First-principles data

| Compound | Space group | System | Theory | Remark | Formation energy with Fermi level in mid gap [eV] |
|---|---|---|---|---|---|
| InGeTe3 | P-31m, trigonal | oxygen atom occupying a tellurium lattice site, in the growth that favours it most | r²SCAN+rVV10 with HSE06 band edges | - | 1.54 |
| GaNbO4 | C2/m | Si on Ga's site, in the growth that favours it most | r²SCAN with HSE06 band edges | further charges may be stable | -0.46 |
| BaTiO3 | C2221, orthorhombic | potassium atom occupying a barium lattice site, site 8c at 0.01 0.33 0.1, in the growth that favours it most | r²SCAN with HSE06 band edges | - | 0.07 |
| Cu3TaTe4 | P-43m | I on Te's site, in the growth that favours it most | r²SCAN+rVV10 with HSE06 band edges | further charges may be stable | 1.45 |
| cubic diamond (C) | - | copper substitutional, in the growth that favours it most | r²SCAN with HSE06 band edges | - | 9.43 |
| ordered Mg0.5Cd0.5O | Cm, monoclinic | fluorine atom occupying an oxygen lattice site, site 2a at 0.31 0 0.46, in the growth that favours it most | r²SCAN with HSE06 band edges | - | -0.69 |
| Sc2TeSe2 | Immm, orthorhombic | zirconium atom occupying a scandium lattice site, in the growth that favours it most | r²SCAN+rVV10 with HSE06 band edges | - | 0.05 |
| H-type La2Si2O7 | P-1, triclinic | lanthanum-site vacancy, site 2i at 0.24 0.72 0.35, in the growth that favours it most | r²SCAN with HSE06 band edges | further charges may be stable | 0.72 |